compound & symmetry & case & functional & remark & result \\
\hline
tetragonal Ba$_3$Y$_2$O$_6$ & I4/mmm, #139 & hole-type charge carriers & HSE06+SOC & - & S at carrier concentration 1e+18 cm⁻³ and T = 300 K 572 uV/K; S at carrier concentration 1e+19 cm⁻³ and T = 300 K 374 uV/K; S at carrier concentration 1e+20 cm⁻³ and T = 300 K 180 uV/K; S at carrier concentration 1e+21 cm⁻³ and T = 300 K 88 uV/K \\
MnAg3S4 & I-42m & - & PBEsol & - & unit cell dimension a 5.581 Å; c lattice constant 10.58 Å; mass density 5.108 g/cm³; average nearest-neighbor distance 2.252 Å; average distance from Ag to its 4 nearest neighbors 2.472 Å \\
rhombohedral BaTiO$_3$ & R3m, #160 & Nb$_{\mathrm{Ti}}$ & r2SCAN with HSE06 band edges & further charges may be stable & unpaired electron number in the q = +1 state 0.00; unpaired electron number in the q = 0 state 1 \\
monoclinic MgBeS$_2$ & Cm, #8 & - & r2SCAN & - & electron DOS effective mass 0.95 m_0; effective conduction band density of states (300 K) 2.3e+19 per cm³; E$_{CB2}$ − E$_{CB1}$ 0.93 eV; hole mass 0.95 m_0; density-of-states mass m$_d$* for holes 2.0 m_0; effective density of states in the valence band at room temperature 7.2e+19 per cm³ \\
orthorhombic CsRbS$_2$ & Pnma, #62 & - & r2SCAN+rVV10 & - & distance to the convex hull 3 meV atom⁻¹; cohesive energy 3.07 eV/atom; mass density 3.22 g/cm³ \\
tetragonal ZnGeAs$_2$(101) covered by rhombohedral Ni$_3$Se$_2$(11-20) & - & - & r2SCAN+rVV10 with HSE06 band edges & this method failed a lab check: a barrier's change between two metals on one substrate & Φ$_{Bn}$ 0.706 eV; Φ$_{Bp}$ 0.316 eV \\
tetragonal Ni$_4$BP & P4/mmm, #123 & - & r2SCAN & - & interband ε$_2$ at 0.5 eV 60; interband ε$_2$ at 0.75 eV 35; interband ε$_2$ at 1 eV 26; interband ε$_2$ at 1.25 eV 23; interband ε$_2$ at 1.5 eV 21; interband ε$_2$ at 2 eV 16 \\
rhombohedral In$_3$Ga$_2$N$_5$ & R3m, #160 & - & PBEsol & - & lowest zone-center optical phonon frequency (negative if imaginary) 55.09 cm⁻¹; directionally averaged lattice thermal conductivity κ$_L$ at room temperature 52.09 W/m·K; phonon thermal conductivity κ$_{ph}$ in the plane normal to c at room temperature 61.88 W/m·K; lattice thermal conductivity (κ$_{xx}$ + κ$_{yy}$ + κ$_{zz}$)/3 at room temperature with one isotope per element 53.76 W/m·K \\